PBEsol+D3(BJ) run on AlB3In2P3Sb3 (space group P31m, No. 157) finished: volume of the unit cell (Z = 1) = 240.2 Å³
r2SCAN run on Ru3OsGa4Al4 (space group C2) finished: volume of the unit cell = 331.9 Å³, number of formula units Z = 2, volume per atom = 13.83 Å³
SevenNet-0 (machine-learned potential) run on arsenic (space group Pm-3m, No. 221) finished: unit cell volume = 20.32 Å³, number of atoms in the cell = 1
r2SCAN+rVV10 run on Li5Sb4 (space group I4/mmm, No. 139) finished: conventional cell volume (18 atoms) = 371.7 Å³
AM05 run on copper germanium selenide (space group P31m, No. 157) finished: unit cell volume (Z = 2) = 259.1 Å³, volume per atom = 21.59 Å³
PET-OMat-S (machine-learned potential) run on Rh2Al3In3 (space group Pmc21) finished: volume of the unit cell = 300.5 Å³, number of atoms in the cell = 16, volume per atom = 18.78 Å³
vdW-DF2 run on Co6LaSn4Y (space group P6/mmm, No. 191) finished: conventional cell volume = 236.5 Å³, number of atoms in the cell = 12
r2SCAN run on TiPd12Au3 (space group P4/mmm) finished: cell volume (Z = 1) = 245.6 Å³
HISS run on ZrVRu2 (space group Fm-3m) finished: conventional cell volume (Z = 4) = 239.9 Å³
PBEsol run on Au6Bi3SbSn2 (space group Amm2, No. 38) finished: conventional cell volume = 570.9 Å³, number of atoms in the cell = 24
PBEsol run on SSe2Y2 (space group P-6m2, No. 187) finished: volume of the unit cell (Z = 1) = 144.8 Å³
LDA run on orthorhombic NiGe (space group Pnma) finished: volume of the unit cell (Z = 4) = 102.2 Å³